Simulation summary

formula  space group  system  method  result
hexagonal BaSrCu₂  P6₃mc, no. 186  -  r²SCAN+rVV10  Ba 5d PDOS at EF (states/eV/Ba atom) 0.61; Sr 4d PDOS at EF (states/eV/Sr atom) 0.50; Cu 3d PDOS at EF (states/eV/Cu atom) 0.042
La3CO2  P-3m1  -  r2SCAN  atomic volume 18.7 A^3/atom
cubic FeIr₇  Fm3̄m, no. 225  (110) face, a half-occupied layer of Ir termination above FeIr₃  r2SCAN  azimuthally averaged tensile surface stress 2.8 N/m
monoclinic K₂ThPbSeS₃  Pm, no. 6  -  r2SCAN  harmonic average of the effective mass of holes over crystal directions 0.683 mₑ